Simulation summary

compound & symmetry & functional & calculated band gap E$_{g}$ [eV] \\
\hline
C10H14O3 & P21 & HSE06 & 4.60 \\
Sr$_{2}$PuS$_{4}$ (strontium plutonium sulfide) & Pbam & HSE06 & 1.65 \\
YNb2O5N & P1 & HSE06 & 3.89 \\
YHf2Al6 & P6/mmm & HSE06 & 0.00 \\